Computed values

PBEsol gives trigonal InBaAs in P3m1 (remark: doubtful) an average ε∞ of 17.61 and a static refractive index n(0) averaged over directions of 4.196. r2SCAN+rVV10 predicts that amorphous Hf75Al25 oxynitride with 11% N (remark: a learned potential made the glass) has a density of 8.353 g/cm^3, an elastic modulus (E) of 151 GPa, a mean coordination of the cations of 5.86, an average bond length of 2.060 Å and a formation energy of -3.36 eV per atom. HSE06 gives Si on Ga's site in InGa2As3 in Cc (site 4a at 0.0 0.42 -0.0) a (1+/0) thermodynamic transition level above the valence band edge of 1.01 eV and a (1+/0) thermodynamic transition level below the conduction band edge of 0.00 eV. r2SCAN+rVV10 predicts that glassy Si0.64Mg0.36O1.02N0.42 (remark: a learned potential made the glass) has an isochoric specific heat capacity from harmonic phonons at 100 K of 0.243 J/g·K, an isochoric specific heat capacity from harmonic phonons at 150 K of 0.413 J/g·K, an isochoric specific heat capacity from harmonic phonons at 200 K of 0.557 J/g·K, an isochoric specific heat capacity from harmonic phonons at 250 K of 0.675 J/g·K, an isochoric specific heat capacity from harmonic phonons at 300 K of 0.772 J/g·K and an isochoric specific heat capacity from harmonic phonons at 400 K of 0.913 J/g·K. r²SCAN gives tetragonal Ga4CuIr3La2 in P-4m2 (-1% biaxial strain in the (110) plane) a volume of 19 Å³/atom. PET-OMAD-S (machine-learned potential) gives cubic Cu3Ta in Fm-3m a bulk elastic modulus of 176 GPa. r2SCAN+rVV10 predicts that rhombohedral Bi3SnLa8Te4 in R-3m has a ΔHf of -1.6 eV per atom. r2SCAN with HSE06 band edges gives Ta on Y's site in M'-YTaO4 in P2/c a (1-/2-) thermodynamic transition level above the valence band edge of 5.09 eV, a (1-/2-) thermodynamic transition level below the conduction band edge of 0.59 eV and a (2-/3-) thermodynamic transition level above the valence band edge of 5.53 eV.